Compound & Symmetry & Functional & Result \\
\hline
monoclinic Tl$_{2}$C$_{2}$O$_{4}$ & #14 & r²SCAN & calculated V(dE_g/dV) 2.90 eV; calculated logarithmic volume derivative of the minimum direct bandgap 1.70 eV \\
monoclinic PdAuF$_{6}$ & #14 & r²SCAN & calculated V(dE_g/dV) -2.53 eV; calculated logarithmic volume derivative of the minimum direct bandgap -0.40 eV; d(log moment)/d(log volume) 0.00 \\